Simulation summary

Task: estimate the r2SCAN+rVV10 result for V_Se^{0} in orthorhombic InBiSe (space group Pnma) (at the Se-rich extreme).
Answer: ΔEf without atomic relaxation 3.13 eV and change in total magnetization 0.0 Bohr magnetons

Q: What does r2SCAN give for V_O^{0} in monoclinic Ti7Ga2O6 (space group C2/m) (4i site at (0.31, 0, 0.54), O-rich conditions)?
A: The ΔEf without atomic relaxation is 5.81 eV and the change in total magnetization is 0.0 Bohr magnetons.

Q: What does r2SCAN give for V_Al^{0} in tetragonal AlCr2 (space group I4/mmm) (at the Al-rich extreme)?
A: The ΔEf without atomic relaxation is 3.21 eV.

Q: What does r2SCAN give for V_Mg^{0} in cubic Al18Cr2Mg3 (space group Fd-3m) (8a site (0.12, 0.12, 0.12), Mg-rich conditions)?
A: The ΔEf without atomic relaxation is 0.36 eV and the change in total magnetization is -0.8 Bohr magnetons.

Q: What does r2SCAN give for V_Zr^{0} in monoclinic Zr2PdAgF11 (space group C2/m) (at the Zr-rich extreme)?
A: The ΔEf without atomic relaxation is 20.93 eV.

Q: What does r2SCAN give for a neutral O vacancy in CaGe2O5 (space group P-1) (site 2i at 0.26 0.36 0.58, O-rich)?
A: The ΔEf without atomic relaxation is 4.69 eV and the change in total magnetization is 0.0 Bohr magnetons.

Q: What does r2SCAN give for V_B^{0} in orthorhombic Ir2Ca2B (space group Immm) (at the B-rich extreme)?
A: The ΔEf without atomic relaxation is 2.78 eV and the change in total magnetization is 0.0 Bohr magnetons.

Q: What does r2SCAN give for V_Mg^{0} in cubic ordered Mg0.125Zn0.875Se (space group F-43m) (at the Mg-rich extreme)?
A: The ΔEf without atomic relaxation is 5.24 eV.